La₂MgMoO₆ (lanthanum magnesium molybdenum oxide) (space group P1̄) by r2SCAN+U → field gradient Vzz (La) -12.9 ×10²¹ V/m², field gradient's asymmetry (La) 0.67, quadrupole coupling size (La) 64.4 MHz, highest NQR line (La) 13.1 MHz, field gradient Vzz (Mg) 0.60 ×10²¹ V/m², field gradient's asymmetry (Mg) 0.81